{"formula": "Hf2AlB6", "sg": "#191", "xc": "TM", "cell volume V [Å³]": 83.56, "number of atoms in the cell": 9}
{"formula": "K2Ni2USe4", "sg": "P-1", "xc": "DFT-r2SCAN", "cell volume V (9 atoms) [Å³]": 221.3}
{"formula": "CsRb2Au3Sb2", "sg": "#166", "xc": "PET-OMat-S (machine-learned potential)", "cell volume V (hexagonal axes, Z = 3) [Å³]": 875.7}
{"formula": "In5GaAsPSb4", "sg": "Cm", "xc": "optB88-vdW", "cell volume V (24 atoms) [Å³]": 790.0}
{"formula": "BaPbGe2O6", "sg": "Fm-3m", "xc": "DFT-HSE06", "cell volume V (Z = 4) [Å³]": 463.1}
{"formula": "ordered AlAs0.6Sb0.4", "sg": "#160", "xc": "PET-OMAD-S (machine-learned potential)", "cell volume V (hexagonal axes, 30 atoms) [Å³]": 758.6, "volume per atom [Å³]": 25.29}
{"formula": "Ti5NbIr6", "sg": "#71", "xc": "DFT-PBEsol", "cell volume V (Z = 2) [Å³]": 353.3, "volume per atom [Å³]": 14.72}
{"formula": "ThSi2-type yttrium disilicide", "sg": "#141", "xc": "r²SCAN+SOC", "cell volume V [Å³]": 230.1, "number of atoms in the cell": 12, "volume per atom [Å³]": 19.18}
{"formula": "B2SO6", "sg": "#5", "xc": "DFT-r2SCAN", "cell volume V [Å³]": 164.5, "number of atoms in the cell": 18}
{"formula": "lithium chromium pyrophosphate", "sg": "#4", "xc": "PBE+U", "cell volume V [Å³]": 264.2, "number of atoms in the cell": 22}
{"formula": "YLuSb", "sg": "P4/nmm", "xc": "DFT-r2SCAN", "cell volume V [Å³]": 163.3, "number of atoms in the cell": 6}
{"formula": "La2PAs", "sg": "#166", "xc": "PET-OMat-S (machine-learned potential)", "cell volume V (hexagonal axes) [Å³]": 344.2, "number of formula units Z": 3, "volume per atom [Å³]": 28.68}